When orthorhombic intermetallic YRhAl (Pnma) is calculated with r2SCAN, the ε<sub>2</sub>^inter(0.5 eV) is 53, the ε<sub>2</sub>^inter(0.75 eV) is 41, the ε<sub>2</sub>^inter(1 eV) is 41, the ε<sub>2</sub>^inter(1.25 eV) is 32, the ε<sub>2</sub>^inter(1.5 eV) is 26 and the ε<sub>2</sub>^inter(2 eV) is 14.
We ran r2SCAN on trigonal lithium iridium thallium hydride LiIrTl<sub>2</sub>H<sub>6</sub> (P-3m1) and found that its electron band mass is 0.66 m₀.
We ran r2SCAN + spin-orbit coupling on electrons in YCuPb (P63mc) (remark: The undoped crystal's own electrons and holes change the coefficient by 10 μV/K or more up to 10²¹ per cm³ at 300 K, up to 10²¹ at 600 K and up to 10²¹ at 900 K, and the second set's often at heavier doping and lower temperature too. Those values hang on the overlap, and on giving electrons and holes the same relaxation time. r2SCAN can close a real gap. HSE06 gives these bands no gap) and found that its Seebeck coefficient at 900 K and a carrier concentration of 1e+18 cm⁻³ is -35 μV/K, its Seebeck coefficient at 900 K and a carrier concentration of 1e+19 cm⁻³ is -35 μV/K, its Seebeck coefficient at 900 K and a carrier concentration of 1e+20 cm⁻³ is -37 μV/K and its Seebeck coefficient at 900 K and a carrier concentration of 1e+21 cm⁻³ is -44 μV/K.
When InS (C2/m) (at 600 K) is calculated with r2SCAN+rVV10, the lattice heat conductivity is 2.5 W m⁻¹ K⁻¹, the phonon thermal conductivity of the isotopically pure crystal is 2.5 W m⁻¹ K⁻¹, the lattice thermal conductivity including grain-boundary scattering (100 nm grains) is 1.9 W m⁻¹ K⁻¹, the lattice thermal diffusivity α<sub>L</sub> is 1.5 mm²/s, the heat capacity at constant volume (C<sub>v</sub>) is 1.73 MJ/(m³ K) and the heat-capacity-weighted anharmonic phonon linewidth as a percentage of frequency is 4.6.
We ran r2SCAN+D3(BJ) on triclinic C<sub>17</sub>H<sub>10</sub>N<sub>5</sub>O<sub>8</sub>Te<sub>4</sub> (P-1) (remark: without LO-TO splitting) and found that its highest-frequency Γ mode without LO–TO splitting is 3299 cm^-1.
We ran r2SCAN on SrMgGa2 (Pnma) and found that its unscreened plasma energy of the conduction electrons is 3.07 eV, its lowest bare plasma energy over all polarisations is 2.34 eV, its ħω of the lowest plasmon is 11.61 eV, its absorptance averaged over the solar spectrum in the opaque limit is 46 %, its visible transmittance T<sub>vis</sub> at a film thickness of 10 nm is 27 % and its hyperbolic bandwidth is 0.00 eV.
We ran r2SCAN on the (101) facet of tetragonal titanium aluminum antimonide Ti<sub>5</sub>AlSb<sub>2</sub> (I4/mcm) (Ti-terminated, with Sb beneath) and found that its surface energy per unit area is 1.68 J/m².
We ran SevenNet-l3i5 (machine-learned potential) on tetragonal indium gallium aluminum antimonide InGa<sub>2</sub>AlSb<sub>4</sub> (P-42m) (+2% (001) biaxial strain) and found that its lowest zone-center optical phonon frequency (negative if imaginary) is 46.37 cm^-1.